Simulation summary

ordered Sc₀.₅Ga₀.₅N [P2/m], under biaxial strain of -2.4% in the (100) plane | RS-DDH | calculated band gap 2.3 eV
Er₂O₂(CN₂) [P-3m1] | DFT-r2SCAN | elastic constant C11 206 GPa | elastic constant C12 102 GPa | elastic constant C13 95.4 GPa | elastic constant C33 268 GPa | elastic constant C44 9.4 GPa | elastic constant C14 -3.6 GPa